First-principles data

- SiOF2 [Pnna]: r2SCAN+rVV10 crystal density 2.12 g cm⁻³
- In4SbTe3 [I4/mmm]: DFT (r2SCAN) crystal density 6.76 g cm⁻³, signed distance to the hull of all other phases (positive above) 87 meV/atom, atomisation energy per atom 2.70 eV/atom, DOS(EF) 0.34 per eV per atom
- Li2Ca2P6O18·8H2O [P-1]: r2SCAN+rVV10 crystal density 2.30 g cm⁻³, signed distance to the hull of all other phases (positive above) 27 meV/atom, atomisation energy per atom 4.63 eV/atom
- CsSn7Se14 [R-3]: r2SCAN+rVV10 crystal density 4.32 g cm⁻³, signed distance to the hull of all other phases (positive above) 34 meV/atom, atomisation energy per atom 3.36 eV/atom, DOS(EF) 0.23 per eV per atom
- ZnMo2O4 [Fd-3m]: r2SCAN+U crystal density 6.34 g cm⁻³, signed distance to the hull of all other phases (positive above) -16 meV/atom
- amorphous Ti62Bi17Te21 oxide: r2SCAN+rVV10 (remark: a learned potential made the glass) mass per unit volume 5.212 g cm⁻³, tensile modulus 73.0 GPa, ⟨CN_cation⟩ 5.27, average bond distance 2.011 Å, formation energy per atom -2.54 eV/atom
- Ti3PdPt3AlGe4 [R3m]: DFT (r2SCAN) crystal density 9.14 g cm⁻³, signed distance to the hull of all other phases (positive above) 73 meV/atom, atomisation energy per atom 5.34 eV/atom, DOS(EF) 0.24 per eV per atom
- Sr3VSb3 [C2/m]: hybrid DFT (HSE06) crystal density 4.54 g cm⁻³
- RbSeO4F [P-1]: DFT (PBEsol) crystal density 3.375 g cm⁻³, mean NN distance 1.763 Å, unit-cell edge length a 5.620 Å, lattice constant b 6.032 Å, c-axis length 7.803 Å, average Se-site bond length (3 nearest neighbors) 1.636 Å
- amorphous Mg50Si50 oxynitride with 40% N: r2SCAN+rVV10 (remark: a learned potential made the glass) volumetric mass density 2.89 g cm⁻³
- Te2SbAsI2 [Pm]: r2SCAN+D3(BJ) crystal density 5.553 g cm⁻³, mean NN distance 2.902 Å, avg. distance from As to its 6 NNs 2.989 Å, avg. distance from Sb to its 6 NNs 3.057 Å
- Ca12V7WO32 [P1]: DFT (r2SCAN) crystal density 3.84 g cm⁻³, atomisation energy per atom 6.05 eV/atom
- a-AsSbTeSe (atomic ratio As:Sb:Te:Se = 17:13:14.7:55.3): a learned potential (remark: the network and its density may be an artifact of the potential) density (d) 4.822 g cm⁻³, number of atoms per unit volume 31.912 atoms/nm³
- Ca2In6SiGe [Amm2]: DFT (r2SCAN) (remark: doubtful) crystal density 5.461 g cm⁻³
- Mn13Ge2 [C2/m]: DFT (r2SCAN) crystal density 6.68 g cm⁻³, signed distance to the hull of all other phases (positive above) 34 meV/atom, atomisation energy per atom 3.37 eV/atom, DOS(EF) 0.58 per eV per atom
- a-Si–Al–O–N (27.2 at.% Si, 9.1 at.% Al, 55.5 at.% O and 8.3 at.% N): r2SCAN+rVV10 (remark: a learned potential made the glass) mass per unit volume 2.447 g cm⁻³, tensile modulus 95.093 GPa, ⟨CN_cation⟩ 4.009, average bond distance 1.673 Å, formation energy per atom -2.694 eV/atom
- Be7SiN6 [P42/nnm]: DFT (r2SCAN) crystal density 2.93 g cm⁻³, signed distance to the hull of all other phases (positive above) 131 meV/atom, atomisation energy per atom 5.42 eV/atom
- amorphous Ge5Te52S43: r2SCAN+rVV10 (remark: a learned potential made the glass) volumetric mass density 4.44 g cm⁻³
- Fe6GaTl [P4/mmm]: DFT (r2SCAN) crystal density 9.544 g cm⁻³, mean NN distance 2.589 Å, unit-cell edge length a 3.807 Å, c-axis length 7.315 Å, average Tl-site bond length (12 nearest neighbors) 2.715 Å
- Sr2CuPdCl8 [Fmmm]: hybrid DFT (HSE06) (remark: not the ground state) crystal density 3.400 g cm⁻³, mean NN distance 2.422 Å, unit-cell edge length a 9.756 Å, lattice constant b 9.969 Å, avg. distance from Cu to its 4 NNs 2.296 Å, avg. distance from Pd to its 4 NNs 2.312 Å
- Ge2Mg2SeS2Te [Cm]: hybrid DFT (HSE06) crystal density 4.406 g cm⁻³, mean NN distance 2.570 Å, unit-cell edge length a 13.32 Å, lattice constant b 3.892 Å, c-axis length 6.822 Å, conventional-cell β 98.14 °
- a-GeSbTe (atomic ratio Ge:Sb:Te = 31:11:58): r2SCAN+rVV10 (remark: a learned potential made the glass) mass per unit volume 5.646 g cm⁻³, tensile modulus 25.200 GPa, mean coordination number (MCN) 2.838, average bond distance 2.769 Å, formation energy per atom 0.039 eV/atom
- ThNiCu [Pnma]: DFT (PBEsol) crystal density 11.24 g cm⁻³, DOS(EF) 0.70 per eV per atom
- strontium magnesium pyrophosphate (SrMgP2O7) [P21/c]: DFT (r2SCAN) crystal density 3.39 g cm⁻³, signed distance to the hull of all other phases (positive above) 0 meV/atom, atomisation energy per atom 5.65 eV/atom